Within GGA-PBEsol, orthorhombic CsKNa2C4 [Pmm2, No. 25] is found to have an electron effective mass m* of 1.03 m₀. cubic Na7LiO4 [P-43m, No. 215] was studied in DFT-LDA, where its electron effective mass m* equals 0.35 m₀. Within DFT-LDA, rhombohedral TlInB2O6 [R-3, No. 148] (-2% biaxial strain in the (11-20) plane) is found to have an electron effective mass m* of 0.48 m₀. rhombohedral K4CeAc3S8 [R-3m, No. 166] was studied in r²SCAN+rVV10, where its electron effective mass m* equals 15.00 m₀. Within r²SCAN, orthorhombic Bi2CuSbS5 [Cmc2_1, No. 36] is found to have an electron effective mass m* of 0.46 m₀.